DFT results

Q: What does PBE+D3(BJ) give for tin(IV) sulfide (I4̄2d)?
A: The volume of the unit cell (Z = 4) is 318.5 Å³.

Task: estimate the MS-PBEl result for AlPd₄ (I4/m).
Answer: volume of the unit cell (10 atoms) 145.0 Å³

Task: estimate the r2SCAN+rVV10 result for potassium hexafluorotantalate (P4₂/mcm).
Answer: volume of the unit cell (16 atoms) 259.2 Å³ and volume per atom 16.20 Å³

Q: What does r2SCAN+rVV10 give for niobium oxytrifluoride (Imm2)?
A: The volume of the unit cell (10 atoms) is 128.1 Å³ and the volume per atom is 12.81 Å³.

Q: What does r2SCAN+rVV10 give for Pt₃Sb₄Se₂ (P31m)?
A: The volume of the unit cell (9 atoms) is 201.7 Å³.

Q: What does SevenNet-0 (machine-learned potential) give for ordered NiGe₀.₆₂₅Si₀.₃₇₅ (Pm)?
A: The volume of the unit cell is 209.3 Å³ and the number of atoms in the cell is 16.

Q: What does r2SCAN give for Ra2SiO4 (P-3m1)?
A: The volume of the unit cell is 256.6 Å³ and the number of formula units Z is 2.

Q: What does r2SCAN+rVV10 give for LiNa₃O₈S₂ (P1̄)?
A: The volume of the unit cell is 321.4 Å³ and the number of formula units Z is 2.

Task: estimate the r2SCAN result for HfN₅Ti₄ (R3̄m).
Answer: volume of the unit cell (hexagonal axes) 297.9 Å³ and number of formula units Z 3

Task: estimate the PBE result for BaH₃Na (R3̄c).
Answer: volume of the unit cell (hexagonal axes) 483.3 Å³, number of formula units Z 6 and volume per atom 16.11 Å³

Q: What does LDA give for MnO₂Zn (P4̄m2)?
A: The volume of the unit cell (4 atoms) is 47.82 Å³.

Q: What does LDA give for A15 V3Ge (Pm-3n)?
A: The volume of the unit cell (8 atoms) is 101.1 Å³.